DFT results

formula, symmetry, functional, optical reflectivity R at 450 nm [%], optical reflectivity R at 550 nm [%], optical reflectivity R at 633 nm [%], optical reflectivity R at 650 nm [%]
Ca2IrZn3, R-3m, r²SCAN, 51, 59, 64, 64
tetragonal Ga4 Sc3 Y1, #123, r²SCAN, 59, 58, 58, 59